Calculated properties

hexagonal GaTe, free-standing 2D crystal, 4 layers by PBE+D3(BJ) → cleavage energy 0.31 J/m²
Mo3S4Se2 (Cm), sheet, 2 layers by DFT (LDA) → cleavage energy 0.29 J/m²